Calculated properties

With r²SCAN, we obtain for orthorhombic ZrMo2O8 a Cv(50 K) of 48 J/(mol K), a Cv(100 K) of 103 J/(mol K), a Cv(200 K) of 169 J/(mol K), a Cv(298 K) of 204 J/(mol K), a Cv(600 K) of 249 J/(mol K) and a Cv(1000 K) of 264 J/(mol K). Experimentally, ZrMo2O8 (cubic, Pa-3) has a heat capacity of 210.06 J/(mol K) (298.15 K).
Calculations on AgZn2MnSe4 [I-42m] with r²SCAN yield an E_hull of 58 meV atom⁻¹, a cohesive energy of the solid of 3.03 eV/atom, a density of states at the Fermi level of 0.32 per eV per atom, a γ_band of 6.08 mJ/(mol K²) and a density ρ of 5.30 g cm⁻³.
With r2SCAN+rVV10, we obtain for Tl2U2TiS6 [C2/m] an E_hull of 75 meV atom⁻¹, a cohesive energy of the solid of 5.02 eV/atom, a density of states at the Fermi level of 0.34 per eV per atom, a γ_band of 8.9 mJ/(mol K²), a density ρ of 6.44 g cm⁻³ and a formation energy with SOC of -1.349 eV/atom.
With r²SCAN, we obtain for tetragonal TiV2Ir9 [P4/mmm] an E_hull of 3 meV atom⁻¹, a cohesive energy of the solid of 7.14 eV/atom, a density of states at the Fermi level of 0.44 per eV per atom, a γ_band of 12.5 mJ/(mol K²), a density ρ of 18.61 g cm⁻³ and a formation energy with SOC of -0.626 eV/atom.
With r²SCAN, we obtain for hexagonal NdZn5 [P6/mmm] a phonon entropy Sph(50 K) of 28.2 J/(mol K), a phonon entropy Sph(100 K) of 88.2 J/(mol K), a phonon entropy Sph(200 K) of 175.8 J/(mol K), a phonon entropy Sph(298 K) of 232.2 J/(mol K), a phonon entropy Sph(600 K) of 334.8 J/(mol K) and a phonon entropy Sph(1000 K) of 411.0 J/(mol K).
Calculations on double perovskite Ba2MnReO6 with r²SCAN yield an E_hull of 0.0 meV atom⁻¹, a cohesive energy of the solid of 5.70 eV/atom, a density of states at the Fermi level of 0.31 per eV per atom, a γ_band of 7.2 mJ/(mol K²), a density ρ of 7.47 g cm⁻³ and a formation energy with SOC of -2.504 eV/atom.
Calculations on rhombohedral Sn3IrS8 [R-3m] with r2SCAN+rVV10 yield an E_hull of 43 meV atom⁻¹, a cohesive energy of the solid of 4.03 eV/atom, a density of states at the Fermi level of 0.69 per eV per atom, a γ_band of 19.3 mJ/(mol K²), a density ρ of 5.14 g cm⁻³ and a formation energy with SOC of -0.479 eV/atom.
With PBEsol+DMFT, we obtain for HfCr6P4 [P-6m2] an electronic specific heat coefficient of 35.08 mJ/(mol K²).
With PBEsol+DMFT, we obtain for cubic Ru6CoRh [Pm-3] an electronic specific heat coefficient of 24.792 mJ/(mol K²).
Calculations on trigonal NiPSe [P3m1] (in the NiPTe lattice) with PBEsol+DMFT yield an electronic specific heat coefficient of 2.280 mJ/(mol K²).
With r2SCAN+rVV10, we obtain for monoclinic TaVSe4 [C2/m] an E_hull of 2 meV atom⁻¹, a cohesive energy of the solid of 4.93 eV/atom, a density of states at the Fermi level of 0.19 per eV per atom, a γ_band of 2.70 mJ/(mol K²), a density ρ of 6.94 g cm⁻³ and a formation energy with SOC of -0.917 eV/atom.
Calculations on MgTe [R-3m] with r2SCAN+rVV10 yield a Cv(50 K) of 18.6 J/(mol K), a Cv(100 K) of 32.4 J/(mol K), a Cv(200 K) of 43.6 J/(mol K), a Cv(298 K) of 46.8 J/(mol K), a Cv(600 K) of 49.2 J/(mol K) and a Cv(1000 K) of 49.6 J/(mol K).